Calculated properties

compound & symmetry & functional & result \\
\hline
Zr$_2$PdZn$_{16}$ & R3m, no. 160 & r2SCAN & unit cell volume (hexagonal axes) 837.3 Å³; number of atoms in the cell 57 \\
GeNBr & Pca2$_1$, no. 29 & r2SCAN+rVV10 & unit cell volume 251.5 Å³; number of atoms in the cell 12 \\
ordered AlSe$_{0.75}$S$_{0.25}$ & P3m1, no. 156 & PBE+D3(BJ) & volume of the unit cell (8 atoms) 190.0 Å³ \\
PbVO$_2$S & P4/mmm, no. 123 & PBE & cell volume 75.18 Å³; number of atoms in the cell 5 \\
Eu$_2$C$_6$HS & P3m1, no. 156 & r2SCAN & unit cell volume 130.3 Å³; number of formula units Z 1; volume per atom 13.03 Å³ \\
AgCdAlTe$_3$ & Cm, no. 8 & HSE06 & cell volume V (12 atoms) 388.3 Å³; volume per atom 32.36 Å³ \\
NaSmUO$_5$ & P2$_1$/c, no. 14 & r2SCAN & unit-cell volume 937.0 Å³; number of atoms in the cell 64; volume per atom 14.64 Å³ \\
Sr$_2$Ga(PO$_4$)(OH)$_4$ & I-4, no. 82 & r2SCAN & cell volume (Z = 2) 361.9 Å³ \\
KCaNpCl$_6$ & P-31c, no. 163 & r2SCAN+U & unit cell volume 591.3 Å³; number of atoms in the cell 18 \\
IrPd$_3$ & Pm-3m, no. 221 & PET-OMat-S (machine-learned potential) & conventional cell volume (4 atoms) 59.92 Å³ \\
LiAlSi$_2$As$_4$ & Pmn2$_1$, no. 31 & r2SCAN & cell volume V 347.2 Å³; number of atoms in the cell 16; volume per atom 21.70 Å³ \\
FeVO3 & R3c & r2SCAN+U & unit cell volume (hexagonal axes) 304.8 Å³; number of atoms in the cell 30; volume per atom 10.16 Å³ \\